{"compound": "hexagonal Zn₆Sc₂Si₃", "space_group": "P-62m", "method": "r2SCAN meta-GGA", "energy above hull [meV/atom]": 47, "cohesive energy [eV/atom]": 3.10, "states at Fermi level [per eV per atom]": 0.21, "unenhanced Sommerfeld coefficient [mJ/(mol K²)]": 5.4, "density [g/cm³]": 5.29}
{"compound": "tetragonal SnInCu₂S₄", "space_group": "I-42m", "method": "r2SCAN meta-GGA", "energy above hull [meV/atom]": 94, "cohesive energy [eV/atom]": 3.61, "states at Fermi level [per eV per atom]": 0.38, "unenhanced Sommerfeld coefficient [mJ/(mol K²)]": 7.20, "density [g/cm³]": 4.60, "formation energy with spin-orbit coupling [eV/atom]": -0.450}
{"compound": "TaNiP", "space_group": "Pnma", "method": "r2SCAN meta-GGA", "energy above hull [meV/atom]": 0.0, "cohesive energy [eV/atom]": 6.14, "states at Fermi level [per eV per atom]": 0.13, "unenhanced Sommerfeld coefficient [mJ/(mol K²)]": 0.96, "density [g/cm³]": 11.76, "formation energy with spin-orbit coupling [eV/atom]": -0.808}
{"compound": "orthorhombic IrMn₃V₄", "space_group": "Pmmm", "method": "r2SCAN meta-GGA", "energy above hull [meV/atom]": 65, "cohesive energy [eV/atom]": 4.73, "states at Fermi level [per eV per atom]": 0.65, "unenhanced Sommerfeld coefficient [mJ/(mol K²)]": 12.16, "density [g/cm³]": 8.51, "formation energy with spin-orbit coupling [eV/atom]": -0.295}
{"compound": "tetragonal InLa₂F₂", "space_group": "I4/mmm", "method": "r2SCAN meta-GGA", "energy above hull [meV/atom]": 28, "cohesive energy [eV/atom]": 5.06, "states at Fermi level [per eV per atom]": 0.39, "unenhanced Sommerfeld coefficient [mJ/(mol K²)]": 4.65, "density [g/cm³]": 6.32}
{"compound": "Sr2EuReO6", "space_group": "P21/c", "method": "r2SCAN meta-GGA", "energy above hull [meV/atom]": 5, "cohesive energy [eV/atom]": 5.78, "states at Fermi level [per eV per atom]": 0.42, "unenhanced Sommerfeld coefficient [mJ/(mol K²)]": 9.9, "density [g/cm³]": 7.07, "formation energy with spin-orbit coupling [eV/atom]": -2.742}
{"compound": "monoclinic AuCu₂Ca₂", "space_group": "C2/m", "method": "r2SCAN meta-GGA", "energy above hull [meV/atom]": 82, "cohesive energy [eV/atom]": 3.43, "states at Fermi level [per eV per atom]": 0.42, "unenhanced Sommerfeld coefficient [mJ/(mol K²)]": 4.95, "density [g/cm³]": 6.20, "formation energy with spin-orbit coupling [eV/atom]": -0.356}
{"compound": "Co2AlGe", "space_group": "P4/mmm", "method": "r2SCAN meta-GGA", "energy above hull [meV/atom]": 58, "cohesive energy [eV/atom]": 4.49, "states at Fermi level [per eV per atom]": 0.26, "unenhanced Sommerfeld coefficient [mJ/(mol K²)]": 2.44, "density [g/cm³]": 7.83}
{"compound": "orthorhombic TcUC₂", "space_group": "Pnma", "method": "r2SCAN meta-GGA", "energy above hull [meV/atom]": 0.0, "cohesive energy [eV/atom]": 7.01, "states at Fermi level [per eV per atom]": 0.50, "unenhanced Sommerfeld coefficient [mJ/(mol K²)]": 4.68, "density [g/cm³]": 12.13, "formation energy with spin-orbit coupling [eV/atom]": -0.313}
{"compound": "ZrPd3", "space_group": "Pm-3m", "method": "r2SCAN meta-GGA", "energy above hull [meV/atom]": 27, "cohesive energy [eV/atom]": 5.32, "states at Fermi level [per eV per atom]": 0.25, "unenhanced Sommerfeld coefficient [mJ/(mol K²)]": 2.32, "density [g/cm³]": 10.66}
{"compound": "monoclinic BiAg₃Br₂Cl₆", "space_group": "C2/m", "method": "r²SCAN+rVV10", "energy above hull [meV/atom]": 38, "cohesive energy [eV/atom]": 2.63, "states at Fermi level [per eV per atom]": 0.32, "unenhanced Sommerfeld coefficient [mJ/(mol K²)]": 9.0, "density [g/cm³]": 4.90, "formation energy with spin-orbit coupling [eV/atom]": -0.683}
{"compound": "tetragonal PtPd₃La₂Sb₄", "space_group": "P-4m2", "method": "r2SCAN meta-GGA", "energy above hull [meV/atom]": 23, "cohesive energy [eV/atom]": 4.56, "states at Fermi level [per eV per atom]": 0.35, "unenhanced Sommerfeld coefficient [mJ/(mol K²)]": 8.3, "density [g/cm³]": 9.24, "formation energy with spin-orbit coupling [eV/atom]": -0.941}
{"compound": "orthorhombic Au₆Cu₅Mg", "space_group": "Immm", "method": "r2SCAN meta-GGA", "energy above hull [meV/atom]": 20, "cohesive energy [eV/atom]": 3.62, "states at Fermi level [per eV per atom]": 0.29, "unenhanced Sommerfeld coefficient [mJ/(mol K²)]": 8.2, "density [g/cm³]": 14.13, "formation energy with spin-orbit coupling [eV/atom]": -0.160}
{"compound": "rhombohedral V₃Ti₃Sb₂", "space_group": "R32", "method": "r2SCAN meta-GGA", "energy above hull [meV/atom]": 53, "cohesive energy [eV/atom]": 4.47, "states at Fermi level [per eV per atom]": 1.08, "unenhanced Sommerfeld coefficient [mJ/(mol K²)]": 20.32, "density [g/cm³]": 6.84, "formation energy with spin-orbit coupling [eV/atom]": -0.325}
{"compound": "CaCo6Ga12", "space_group": "R-3m", "method": "r2SCAN meta-GGA", "energy above hull [meV/atom]": 122, "cohesive energy [eV/atom]": 3.54, "states at Fermi level [per eV per atom]": 0.50, "unenhanced Sommerfeld coefficient [mJ/(mol K²)]": 22.2, "density [g/cm³]": 7.16}
{"compound": "Tm4B3C4", "space_group": "P-1", "method": "r2SCAN meta-GGA", "energy above hull [meV/atom]": 0.0, "states at Fermi level [per eV per atom]": 0.15, "unenhanced Sommerfeld coefficient [mJ/(mol K²)]": 4.0, "density [g/cm³]": 8.84}
{"compound": "monoclinic PuCuSrS₄", "space_group": "P2₁/m", "method": "r2SCAN meta-GGA", "energy above hull [meV/atom]": 40, "cohesive energy [eV/atom]": 4.51, "states at Fermi level [per eV per atom]": 0.34, "unenhanced Sommerfeld coefficient [mJ/(mol K²)]": 5.67, "density [g/cm³]": 5.82, "formation energy with spin-orbit coupling [eV/atom]": -1.551}
{"compound": "rhombohedral In₂Pd₇Ba₃", "space_group": "R-3m", "method": "r2SCAN meta-GGA", "energy above hull [meV/atom]": 46, "cohesive energy [eV/atom]": 3.93, "states at Fermi level [per eV per atom]": 0.39, "unenhanced Sommerfeld coefficient [mJ/(mol K²)]": 11.0, "density [g/cm³]": 8.75}
{"compound": "hexagonal AgCa₂", "space_group": "P-62m", "method": "r2SCAN meta-GGA", "energy above hull [meV/atom]": 22, "cohesive energy [eV/atom]": 2.55, "states at Fermi level [per eV per atom]": 0.74, "unenhanced Sommerfeld coefficient [mJ/(mol K²)]": 5.25, "density [g/cm³]": 3.40}
{"compound": "cubic Au₂Sc₆CO", "space_group": "Fm-3m", "method": "r2SCAN meta-GGA", "energy above hull [meV/atom]": 40, "cohesive energy [eV/atom]": 5.39, "states at Fermi level [per eV per atom]": 1.14, "unenhanced Sommerfeld coefficient [mJ/(mol K²)]": 26.9, "density [g/cm³]": 6.68, "formation energy with spin-orbit coupling [eV/atom]": -1.271}
{"compound": "monoclinic Ba₅CmO₆", "space_group": "C2/m", "method": "r2SCAN meta-GGA", "energy above hull [meV/atom]": 15, "cohesive energy [eV/atom]": 5.38, "states at Fermi level [per eV per atom]": 0.18, "unenhanced Sommerfeld coefficient [×10⁻⁴ k_B/K per atom]": 0.51, "density [g/cm³]": 7.14, "net moment [μB per formula unit]": 0.00}
{"compound": "monoclinic Bi₂PbFr₂", "space_group": "C2/m", "method": "r²SCAN+rVV10", "energy above hull [meV/atom]": 35, "states at Fermi level [per eV per atom]": 0.06, "unenhanced Sommerfeld coefficient [mJ/(mol K²)]": 0.65, "density [g/cm³]": 7.91, "formation energy with spin-orbit coupling [eV/atom]": -0.420}
{"compound": "trigonal Sr₃BaNa₈", "space_group": "P3m1", "method": "r2SCAN meta-GGA", "energy above hull [meV/atom]": 1, "cohesive energy [eV/atom]": 1.34, "states at Fermi level [per eV per atom]": 0.72, "unenhanced Sommerfeld coefficient [mJ/(mol K²)]": 20.4, "density [g/cm³]": 1.82}
{"compound": "tetragonal Ni₂Sc₅Sb", "space_group": "I4/mcm", "method": "r2SCAN meta-GGA", "energy above hull [meV/atom]": 15, "cohesive energy [eV/atom]": 4.57, "states at Fermi level [per eV per atom]": 0.82, "unenhanced Sommerfeld coefficient [mJ/(mol K²)]": 15.36, "density [g/cm³]": 4.86, "formation energy with spin-orbit coupling [eV/atom]": -0.567}